DFT results

1. tetragonal MoWNb<sub>2</sub> (P4mm, #99): DFT (PBEsol) unit-cell volume 65.54 Å³, number of atoms in the cell 4, volume per atom 16.39 Å³
2. rocksalt CrN: DFT (PBE) (remark: not the ground state; doubtful) unit-cell volume (Z = 4) 73.06 Å³
3. monoclinic CuAg<sub>2</sub>P<sub>4</sub>O<sub>12</sub> (C2/c, #15): r2SCAN+U unit-cell volume (76 atoms) 974.3 Å³
4. SnNiZr half-Heusler: revPBE unit-cell volume 236.4 Å³, number of atoms in the cell 12
5. rhombohedral Ga<sub>4</sub>Zn<sub>5</sub>Ag (R-3m, #166): r2SCAN meta-GGA unit-cell volume (hexagonal axes, 30 atoms) 480.1 Å³
6. ZrMo3Ge2 (I4mm): r2SCAN meta-GGA unit-cell volume (12 atoms) 204.5 Å³
7. tetragonal NiMgO<sub>2</sub> (P4/mmm, #123): r2SCAN+rVV10 unit-cell volume (Z = 1) 36.56 Å³, volume per atom 9.139 Å³
8. monoclinic TiMgAc<sub>2</sub>S<sub>6</sub> (C2/m, #12): r2SCAN meta-GGA unit-cell volume 452.2 Å³, number of formula units Z 2, volume per atom 22.61 Å³
9. monoclinic Ni<sub>5</sub>Ir<sub>2</sub>CoSi<sub>8</sub> (Pm, #6): r2SCAN meta-GGA unit-cell volume (Z = 1) 200.4 Å³
10. tetragonal SnV<sub>2</sub> (I4/mmm, #139): MACE-MPA-0 (machine-learned potential) unit-cell volume (6 atoms) 96.24 Å³, volume per atom 16.04 Å³
11. tetragonal HgAgO (P4/mmm, #123): DFT (PBE) unit-cell volume (3 atoms) 56.52 Å³
12. rhombohedral ZrSrN<sub>2</sub> (R-3m, #166): DFT-LDA unit-cell volume (hexagonal axes) 166.6 Å³, number of atoms in the cell 12, volume per atom 13.88 Å³
13. tetragonal AuY<sub>2</sub>O<sub>2</sub> (I4/mmm, #139): DFT-LDA unit-cell volume (Z = 2) 168.0 Å³
14. hexagonal ZnTe (P6<sub>4</sub>22, #181): vdW-DF2 unit-cell volume 178.6 Å³, number of atoms in the cell 6, volume per atom 29.77 Å³
15. tetragonal SnGeS<sub>4</sub> (I-4, #82): DFT-LDA (remark: doubtful: it relaxed to a cell whose proportions differ from the given one's by over 8%) unit-cell volume (12 atoms) 281.6 Å³
16. trigonal Cu<sub>7</sub>HgS<sub>6</sub>Te<sub>2</sub> (P3m1, #156): DFT (PBEsol) unit-cell volume (16 atoms) 309.2 Å³